crystal	symmetry	theory	result
Ir2PtCuAl4	C222	vdW-DF3-opt1	cell volume (Z = 2) 220.3 Å³
Al$_{2}$GeSiTa$_{8}$	P422	PET-OMat-S (machine-learned potential)	cell volume 203.2 Å³; number of formula units Z 1
Al$_{4}$GaP$_{5}$	Cm	MACE-MPA-0+D3(BJ) (machine-learned potential)	cell volume 403.4 Å³; number of formula units Z 2
tin dioxide	I$\bar{4}$3m	r2SCAN+rVV10	cell volume (Z = 12) 997.9 Å³